formula & symmetry & theory & remark & result \\
\hline
CeRu2P2 & #139 & DFT-r2SCAN & - & shear modulus G 102 GPa; E 246 GPa; Poisson's ratio 0.21; theoretical density 8.31 g/cm^3; bulk modulus of elasticity 128 GPa; universal elastic anisotropy index 0.77 \\
MoPt2-type WPt2 & - & HSE12 & without LO-TO splitting & highest Γ-point phonon frequency 197 cm⁻¹ \\
Ca2TeSe & #166 & r2SCAN+rVV10 & - & EFG tensor eigenvalue Vzz for Ca 0.056 ×10²¹ V/m²; electric field gradient asymmetry η at the calcium nucleus 0.00; absolute value of the nuclear quadrupole coupling constant of calcium 0.056 MHz; position of the highest-frequency peak in the calcium NQR spectrum 0.012 MHz; EFG tensor eigenvalue Vzz for Te 4.47 ×10²¹ V/m²; electric field gradient asymmetry η at the tellurium nucleus 0.00 \\
In3Ge2 & #166 & DFT-r2SCAN & - & magnetization M 0.00 Bohr magnetons per atom \\